DFT results

DFT (r2SCAN) run on orthorhombic CaY₂Zn₂ [Cmcm] finished: C11 = 81.1 GPa, C12 = 33.6 GPa, C13 = 33.4 GPa, C22 = 92.3 GPa, C23 = 15.7 GPa, C33 = 82.2 GPa